MACE-MPA-0 (machine-learned potential) run on V2NiCu in P4/mmm finished: cell volume V (Z = 1) = 49.92 Å³
HSE06 run on CaLa2ZnTi2O9 in P21/c, No. 14 finished: cell volume V = 716.4 Å³, number of formula units Z = 4, volume per atom = 11.94 Å³
MACE-MPA-0 (machine-learned potential) run on half-Heusler TmPdSb finished: cell volume V (Z = 4) = 279.9 Å³, volume per atom = 23.33 Å³
r²SCAN run on gamma-CuBr in F-43m, No. 216 finished: cell volume V = 180.9 Å³, number of formula units Z = 4
PBEsol run on WNi2 in Cmcm, No. 63 finished: cell volume V = 144.3 Å³, number of atoms in the cell = 12
r²SCAN run on Ra2ScNbO6 in I4/mmm, No. 139 finished: cell volume V (40 atoms) = 580.8 Å³, volume per atom = 14.52 Å³
r²SCAN run on LiGdGa in P-62m, No. 189 finished: cell volume V (Z = 3) = 196.7 Å³
LAK run on Ti3C2Ge MAX phase finished: cell volume V (Z = 2) = 151.3 Å³